First-principles data

When Sr4Pt3AuAs4 [P63/mmc, no. 194] is calculated with MACE-MPA-0 (machine-learned potential), the unit cell volume is 582.9 Å³ and the number of atoms in the cell is 24.
When ordered Ti0.5Hf0.5C [P4/mmm, no. 123] is calculated with DFT-PBEsol, the conventional cell volume is 44.59 Å³ and the number of atoms in the cell is 4.
We ran DFT-r2SCAN on Pd5Cd [C2/m, no. 12] and found that its conventional cell volume is 186.4 Å³ and its number of formula units Z is 2.
We ran DFT-PBEsol on NaCd2InSe3S [Cm] and found that its unit cell volume is 450.0 Å³ and its number of atoms in the cell is 16.
We ran r²SCAN+rVV10 on C-type Sc2O3 and found that its unit cell volume (Z = 16) is 945.6 Å³.
We ran GFN1-xTB (tight binding) on ordered Ge0.125Si0.875 [I-42m, no. 121] and found that its unit cell volume (16 atoms) is 356.6 Å³.
When Bi2WO6 [Fmm2, no. 42] is calculated with DFT-r2SCAN, the unit cell volume (36 atoms) is 502.9 Å³.
We ran DFT-r2SCAN on Nb3Cu2As4 [R3m] and found that its unit cell volume (hexagonal axes, Z = 3) is 454.1 Å³.
We ran DFT-r2SCAN on YRh3 [P63/mmc] and found that its unit cell volume (24 atoms) is 410.4 Å³.
We ran r²SCAN+rVV10 on Er6Ga2Al [Immm, no. 71] and found that its volume of the conventional unit cell (36 atoms) is 915.1 Å³.
We ran DFT-PBEsol on ordered SnGe0.5Si1.5C [Pm, no. 6] and found that its cell volume V is 145.0 Å³ and its number of atoms in the cell is 8.
When Ca2Mg6Y [P6/mmm, no. 191] is calculated with PET-OMat-S (machine-learned potential), the volume of the unit cell is 249.9 Å³, the number of atoms in the cell is 9 and the volume per atom is 27.76 Å³.
We ran r²SCAN+rVV10 on Li11Si6As5Te22 [C2, no. 5] and found that its unit cell volume (Z = 2) is 2380 Å³ and its volume per atom is 27.04 Å³.
When GeO2 [I41/amd] is calculated with DFT-HSE06, the unit-cell volume (12 atoms) is 123.7 Å³.
We ran vdW-DF-cx on NaCd2 [Fd-3m, no. 227] and found that its cell volume V (Z = 8) is 557.7 Å³.
We ran DFT (LDA) on PtFe [Pm-3m, no. 221] (remark: not the ground state) and found that its cell volume V is 26.47 Å³ and its number of atoms in the cell is 2.
When ordered Mg0.5Hg0.5Te [Pmn21, no. 31] is calculated with PET-OMAD-S (machine-learned potential), the cell volume V (8 atoms) is 271.6 Å³ and the volume per atom is 33.95 Å³.
We ran SevenNet-l3i5 (machine-learned potential) on SeO2 [Ama2, no. 40] (remark: doubtful: it relaxed to a cell whose proportions differ from the given one's by over 8%) and found that its conventional cell volume (Z = 4) is 203.0 Å³.
When ordered AlTe0.5Se0.5 [R3m, no. 160] is calculated with PBE+D3(BJ), the unit cell volume (hexagonal axes, 12 atoms) is 328.6 Å³.
When MgHfSb2 [R-3m] is calculated with r²SCAN+rVV10, the unit-cell volume (hexagonal axes, 12 atoms) is 302.9 Å³.
When ZrGeO4 [Cmmm, no. 65] is calculated with DFT-r2SCAN, the unit-cell volume (Z = 2) is 133.8 Å³.
When Y2Ni2Sn [Immm, no. 71] is calculated with DFT-r2SCAN, the cell volume (Z = 2) is 198.4 Å³.
We ran PET-OMAD-S (machine-learned potential) on HgZnS2 [P4/mmm, no. 123] and found that its unit cell volume is 72.68 Å³ and its number of formula units Z is 1.
We ran r²SCANh on Ga16Al15Si2As31 [R3m, no. 160] and found that its volume of the conventional unit cell (hexagonal axes) is 4343 Å³ and its number of formula units Z is 3.
We ran r²SCAN+rVV10 on BiOS [P-1, no. 2] and found that its unit cell volume (Z = 16) is 935.5 Å³.
When LiBaPb3 [I4mm, no. 107] is calculated with DFT-r2SCAN, the conventional cell volume is 311.4 Å³, the number of formula units Z is 2 and the volume per atom is 31.14 Å³.
When TmPdSn [P-62m] is calculated with DFT-r2SCAN, the volume of the conventional unit cell is 189.1 Å³ and the number of formula units Z is 3.
We ran vdW-DF on chalcopyrite CuBS2 and found that its conventional cell volume (16 atoms) is 245.3 Å³ and its volume per atom is 15.33 Å³.
When RbYHgO3 [P21/m, no. 11] is calculated with DFT-r2SCAN, the unit cell volume is 232.9 Å³, the number of formula units Z is 2 and the volume per atom is 19.41 Å³.
We ran DFT-r2SCAN on Fe2HfAl [Fm-3m] and found that its unit cell volume (Z = 4) is 229.3 Å³.
When RuCoNiGe6 [P3m1, no. 156] is calculated with DFT-PBE, the unit cell volume (9 atoms) is 145.3 Å³ and the volume per atom is 16.14 Å³.
When Cu2HgGeTe2S2 [C2, no. 5] is calculated with DFT-r2SCAN, the unit cell volume is 384.0 Å³ and the number of atoms in the cell is 16.